Simulation summary

Calculations on hexagonal BaSr2In6O12 (P-6, #174) (600 K) with r²SCAN yield a median mean free path (MFP) of heat-conducting phonons of 13 nm, a median vg (heat carriers) of 2.8 km s⁻¹ and a median heat-carrier lifetime of 3.9 ps. With r²SCAN, we obtain for ε-Fe5Al8 (300 K) a median mean free path (MFP) of heat-conducting phonons of 3.9 nm, a median vg (heat carriers) of 2.9 km s⁻¹ and a median heat-carrier lifetime of 1.4 ps. Calculations on trigonal In2VTe4 (P-3m1, #164) (600 K) with r²SCAN+rVV10 yield a median mean free path (MFP) of heat-conducting phonons of 28 nm, a median vg (heat carriers) of 1.6 km s⁻¹ and a median heat-carrier lifetime of 18 ps. With r²SCAN+rVV10, we obtain for hexagonal Ba2TeS (P63/mmc, #194) (300 K) a median mean free path (MFP) of heat-conducting phonons of 19 nm, a median vg (heat carriers) of 1.7 km s⁻¹ and a median heat-carrier lifetime of 11 ps. With r²SCAN+rVV10, we obtain for ilmenite-type TlSbO3 (300 K) a median mean free path (MFP) of heat-conducting phonons of 9.0 nm, a median vg (heat carriers) of 2.2 km s⁻¹ and a median heat-carrier lifetime of 4.3 ps. With r²SCAN, we obtain for triclinic BaSr2CuF8 (P-1, #2) (300 K) a median mean free path (MFP) of heat-conducting phonons of 9.9 nm, a median vg (heat carriers) of 2.1 km s⁻¹ and a median heat-carrier lifetime of 4.4 ps. Calculations on trigonal Au7P10I (P-31m, #162) (600 K) with r²SCAN yield a median mean free path (MFP) of heat-conducting phonons of 7.8 nm, a median vg (heat carriers) of 1.7 km s⁻¹ and a median heat-carrier lifetime of 5.0 ps. With r²SCAN, we obtain for orthorhombic YOF (Pnma, #62) (600 K) a median mean free path (MFP) of heat-conducting phonons of 8.4 nm, a median vg (heat carriers) of 3.4 km s⁻¹ and a median heat-carrier lifetime of 2.1 ps.